Ca$_2$Pd$_5$Au$_4$ (#69) by r²SCAN → ρλ along the worst axis 25.5 ×10⁻¹⁶ Ω m²
CuAuAl4 (P4/mmm) by r²SCAN → ρλ along the worst axis 15.7 ×10⁻¹⁶ Ω m²
La$_2$RuIr$_3$ (#194) by r²SCAN → ρλ along the worst axis 31.7 ×10⁻¹⁶ Ω m²
ZrRhPtGa (#119) by r²SCAN → ρλ along the worst axis 70.0 ×10⁻¹⁶ Ω m²
Hf4AuAl3 (Pmm2) by r²SCAN → ρλ along the worst axis 33.8 ×10⁻¹⁶ Ω m²
BaMgAu2In (I-4m2) by r²SCAN → ρλ along the worst axis 21.8 ×10⁻¹⁶ Ω m²
Co$_4$AlGe (#26) by r²SCAN → ρλ along the worst axis 27.9 ×10⁻¹⁶ Ω m², transport spin polarisation 62 %
MgZr2C (R-3m) by r²SCAN → ρλ along the worst axis 40.5 ×10⁻¹⁶ Ω m²